First-principles data

## La2Ru (Pnma)
r2SCAN, harmonic results
lowest zone-center optical phonon frequency from r2SCAN (imaginary modes shown as negative): 53 cm⁻¹
ω_max(Γ) (r2SCAN, no LO-TO splitting): 167 cm⁻¹
lowest phonon frequency at cell-doubling wave vectors from r2SCAN (negative values denote imaginary modes): 28 cm⁻¹
r2SCAN most negative phonon frequency (0 if no imaginary modes): 0 cm⁻¹
maximum phonon frequency (r2SCAN): 167 cm⁻¹
average phonon frequency (r2SCAN): 90 cm⁻¹

## ZnHgAs2P2 (C2), C2 order with 50% unlike pairs
hybrid DFT (HSE06) results
remark: doubtful: it includes the strain energy of another functional's geometry
ΔHf: -0.06 eV per atom